Simulation summary

DyBi2O4I in P4/mmm, electrons by r2SCAN with spin–orbit coupling => S at carrier concentration 1e+18 cm⁻³ and T = 300 K -330 μV/K, S at carrier concentration 1e+19 cm⁻³ and T = 300 K -149 μV/K, S at carrier concentration 1e+20 cm⁻³ and T = 300 K -41 μV/K
CeNiC2 in #38 by r2SCAN meta-GGA => shear modulus of elasticity 85.6 GPa, modulus of elasticity 213 GPa, Poisson's ratio σ 0.25, calculated density 7.02 g/cm3, bulk modulus −V(∂P/∂V) 136 GPa, universal anisotropy index A^U 0.32
ordered In0.5Ga2.5As2 in #160 by r2SCAN with spin–orbit coupling (remark: The undoped crystal's own electrons and holes change the coefficient by 10 μV/K or more up to 10²⁰ per cm³ at 300 K, up to 10²⁰ at 600 K and up to 10²⁰ at 900 K, and the second set's often at heavier doping and lower temperature too. Those values, of which some even have their sign reversed, hang on the overlap, and on giving electrons and holes the same relaxation time. r2SCAN can close a real gap. HSE06 gives these bands no gap) => undoped Seebeck coefficient at 300 K -4 μV/K, undoped Seebeck coefficient at 900 K -9 μV/K
Sr3AuIn3Ge2 in #189 by r2SCAN meta-GGA => density of states at the Fermi energy including spin-orbit interaction 0.21 per eV per atom
ordered Sr0.75Ca0.25S in #65 by DFT-LDA => calculated smallest direct gap 2.280 eV
CuZn(110) deposited on rock salt-structured HfN(001) by r2SCAN+rVV10 => interface separation energy 2.49 J m-2, W_adh (upper limit 2 × metal surface energy) 2.49 J m-2, contact angle 57 deg, separation between the metal and substrate slabs 2.53 angstrom
BaCuScS3 in Cmcm, La on Ba's site, in the growth that favours it most by r2SCAN with HSE06 band edges => defect formation energy at the valence band maximum (q = +1) -0.73 eV, defect formation energy at the valence band maximum (q = 0) 1.01 eV
K15Sc7Ir8O30(101) slab in #12 by r2SCAN meta-GGA => E_surf 0.77 J m-2
ordered Hg0.5Zn0.5S0.75Se0.25 in #160 by PET-MAD-S 1.6+D3(BJ) (machine-learned potential) => cell volume per atom 23.1 Å³/atom
Zr4NiPd in #97 by MACE-MPA-0 (machine-learned potential) => G_Hill 27.66 GPa, E_Hill 76.87 GPa, elastic tensor component C11 161.9 GPa, elastic tensor component C12 110.7 GPa, elastic tensor component C13 84.14 GPa, elastic tensor component C33 165.7 GPa
SrCl2·6H2O in P321 by r2SCAN meta-GGA => refractive index n⊥ for polarisation normal to c 1.557, n (E ∥ c) 1.507 [lab value: refractive index = 1.536 (trigonal, at 589 nm, in the basal plane), refractive index = 1.487 (at 589 nm, along c, 298 K)]
TbAgTe2 in #113 by r2SCAN+rVV10 and r2SCAN => elastic tensor component C11 69.8 GPa, elastic tensor component C12 33.6 GPa, elastic tensor component C13 38.7 GPa, elastic tensor component C33 64.5 GPa, elastic tensor component C44 27.5 GPa, elastic tensor component C66 39.2 GPa
ordered Zr0.5Ti0.5O2(001) slab in #4, 15.3 Å thin film by r2SCAN meta-GGA => surface electron affinity (EA) 1.20 eV
V5Mn6Si in #65 by BEEF-vdW (remark: doubtful: it includes the strain energy of another functional's geometry) => heat of formation -0.26 eV/atom
Zr2PdPt5 in Pbam by r2SCAN meta-GGA => CIE L* 81, CIELAB a* (+ red, − green) 1, colour coordinate b* -2, metric chroma C*ab 3
Sc4Zr(110) slab in #87, 10.1 Å thin film by HISS (remark: doubtful: it includes the strain energy of another functional's geometry) => E_surf 1.33 J m-2